Simulation summary

* alpha-Cs2MoO4 (space group Pnma): r²SCAN energy above the convex hull 0.0 meV/atom, atomisation energy per atom 4.91 eV per atom, calculated density 4.35 g/cc [experiment: density = 4.36 g/cm³ (orthorhombic, ceramic, 298 K, theoretical density from X-ray lattice parameters, powder XRD)]
* K2CuPu3O12 (space group P-1): r2SCAN+U energy above the convex hull 108 meV/atom, calculated density 6.48 g/cc
* EuB8O11(OH)4 (space group P2_1): r²SCAN energy above the convex hull 0.0 meV/atom, atomisation energy per atom 6.06 eV per atom, calculated density 2.73 g/cc
* MnAs3O9 (space group C222_1): r2SCAN+U energy above the convex hull 121 meV/atom, calculated density 4.35 g/cc